Calculated properties

r2SCAN+rVV10 gives a (0 1 0)-oriented GeSi₁₉C₂₀ surface [Pm] a surface χ (semilocal DFT) of 3.32 eV.
r2SCAN+rVV10 gives the (001) surface of Ag2CdSiSe3S [Cm] a surface χ (semilocal DFT) of 4.10 eV and a surface ionisation potential from a semi-local functional of 5.07 eV.
r2SCAN+rVV10 gives the (0001) surface of RbSnF3 [R-3] (remark: about 0.8 eV less on a face of like energy) a surface χ (semilocal DFT) of 1.24 eV and a surface ionisation potential from a semi-local functional of 5.39 eV.
r2SCAN+rVV10 gives a (0 1 1)-oriented Sn₂SiSe₆ surface [Ibam] (remark: the crystal distorts in a learned potential) a surface χ (semilocal DFT) of 4.68 eV and a surface ionisation potential from a semi-local functional of 6.01 eV.